Calculations on a MoₓW₁₋ₓSe₂ (x = 0.5)/PbBi₂Te₄ van der Waals heterostructure with r2SCAN+rVV10 with HSE06 band edges (remark: this method failed a lab check: barrier for holes) yield a valence band step from the top layer to the bottom layer of -0.123 eV.
With r2SCAN+rVV10 with HSE06 band edges, we obtain for PtSSe on HfSSe (remark: this method failed a lab check: barrier for holes) a valence band step from the top layer to the bottom layer of -0.158 eV.
Calculations on a WTe₂/PtSSe van der Waals heterostructure with r2SCAN+rVV10 with HSE06 band edges (remark: this method failed a lab check: barrier for holes) yield a valence band step from the top layer to the bottom layer of -1.21 eV.